1. MnFe2B2O6 (space group Pnnm): r2SCAN meta-GGA total magnetic moment 0.00 μB per formula unit
2. LiMoCl6 (space group R-3): PBEsol+SOC (remark: another spin order may be lower) magnetic moment 0.99 μB per formula unit
3. Ti3CrN2 (space group Imma): DFT (PBEsol) (remark: another spin order may be lower) magnetic moment per formula unit 0.85 μB
4. Nb2VO5 (space group C2/c): r2SCAN+U magnetic moment 0.00 μB per formula unit
5. YCuP2 (space group P2_1/m): r2SCAN meta-GGA net magnetic moment 0.00 μB per formula unit
6. Y2Ti3O9 (space group Pnma): HSE06 hybrid DFT total magnetic moment per formula unit 0.00 μB
7. Cu3CoAl2O6 (space group C2/m): r2SCAN meta-GGA net moment per formula unit 0.00 μB
8. V13Rh3 (space group Amm2): r2SCAN meta-GGA magnetic moment 0.00 μB per formula unit
9. SnRuSe (space group Pmn2_1): r2SCAN meta-GGA total spin moment per formula unit 0.00 μB
10. BaAlSiH (space group P3m1): r2SCAN+rVV10 magnetic moment per formula unit 0.00 μB
11. MoGaB (space group I4_1/amd): r2SCAN meta-GGA magnetic moment per formula unit 0.00 μB
12. BaSrNbSiO6 (space group F-43m): DFT (PBEsol) (remark: the magnetic order is undecided) total spin moment per formula unit 0.97 μB
13. MoSeBr (space group F-43m): optB86b-vdW net magnetic moment 0.00 μB/formula unit
14. Rh4CoAl5 (space group P4/mmm): r2SCAN+rVV10 net moment per formula unit 0.51 μB
15. V2CuAl (space group P4/mmm): r2SCAN meta-GGA net magnetic moment 0.00 μB/formula unit
16. SrNiSn2 (space group Cmcm): DFT (PBE) net magnetisation per formula unit 0.00 Bohr magnetons